At the r²SCAN level, orthorhombic AgTaS3 (Pnma, orthorhombic) shows a volume of the conventional unit cell (Z = 4) of 460.8 Å³.
According to r²SCAN, tetragonal HfVZn6 (P4/mmm, tetragonal) has a cell volume V (8 atoms) of 118.0 Å³.
According to MACE-MPA-0 (machine-learned potential), monoclinic GeSi7 (Cm, monoclinic) has a conventional cell volume (16 atoms) of 332.2 Å³.
At the SCAN+rVV10 level, orthorhombic Ti2WSi6 (C222, orthorhombic) shows a unit cell volume of 244.8 Å³, a number of formula units Z of 2 and a volume per atom of 13.60 Å³.
According to MACE-MPA-0+D3(BJ) (machine-learned potential), orthorhombic ZrSi2O6 (C222, orthorhombic) has a cell volume (Z = 2) of 310.6 Å³.
According to PBEsol, rhombohedral HfSn3S8 (R-3m, rhombohedral) has a cell volume (hexagonal axes) of 829.2 Å³ and a number of formula units Z of 3.
At the LDA level, rhombohedral In4P3As (R-3m, rhombohedral) shows a volume of the unit cell (hexagonal axes, 24 atoms) of 493.1 Å³.
At the r²SCAN+rVV10 level, In2SeS (C2) shows a unit cell volume of 769.0 Å³ and a number of formula units Z of 8.
According to LDA, rhombohedral GeBi2S2Te2 (R3m, rhombohedral) has a cell volume (hexagonal axes) of 543.8 Å³ and a number of formula units Z of 3.
According to r²SCAN, tetragonal V11ReSi4 (P-42m, tetragonal) has a volume of the unit cell (Z = 1) of 205.3 Å³.
According to r²SCAN+D3(BJ), tetragonal GaAsO4 (I41/amd, tetragonal) has a cell volume (Z = 4) of 246.5 Å³.
At the r²SCAN level, orthorhombic MgRhF7 (Imma, orthorhombic) shows a volume of the unit cell of 519.1 Å³ and a number of formula units Z of 4.
According to r²SCAN, orthorhombic Ba3Au9Sn2 (Immm, orthorhombic) has a unit cell volume (Z = 2) of 690.2 Å³.
According to r²SCAN+U, cubic Li6CoF8 (Fm-3m, cubic) has a volume of the conventional unit cell (Z = 4) of 544.8 Å³.
According to WC, Cu2Ag5In3 (Pm) has a volume of the unit cell of 182.4 Å³ and a number of formula units Z of 1.
At the r²SCAN level, rhombohedral Cd2TiSnO6 (R3, rhombohedral) shows a unit cell volume (hexagonal axes, Z = 3) of 376.0 Å³.
At the PET-OMAD-S (machine-learned potential) level, HfPtGe2 (Pmn21) shows a conventional cell volume (8 atoms) of 140.3 Å³.
At the PBEsol level, orthorhombic Cr2B3 (Cmcm, orthorhombic) shows a unit-cell volume of 152.9 Å³, a number of formula units Z of 4 and a volume per atom of 7.646 Å³.
At the MEAM (force field) level, VPt8 (I4/mmm) shows a cell volume V of 267.0 Å³, a number of atoms in the cell of 18 and a volume per atom of 14.84 Å³.
According to MACE-MPA-0 (machine-learned potential), hexagonal CaCdOS (P63mc, hexagonal) has a volume of the unit cell (8 atoms) of 160.4 Å³.
According to LDA, rhombohedral CsOsF6 (R-3m, rhombohedral) has a unit cell volume (hexagonal axes) of 393.0 Å³ and a number of atoms in the cell of 24.
According to LDA, LiHg2In (Fm-3m) has a conventional cell volume of 321.0 Å³, a number of formula units Z of 4 and a volume per atom of 20.06 Å³.
At the PBEsol level, V3Nb2 (R-3m) shows a volume of the conventional unit cell (hexagonal axes, Z = 3) of 222.5 Å³.
According to r²SCAN+rVV10, trigonal Hf2MoSe3Te3 (P3m1, trigonal) has a cell volume V (Z = 1) of 234.5 Å³ and a volume per atom of 26.05 Å³.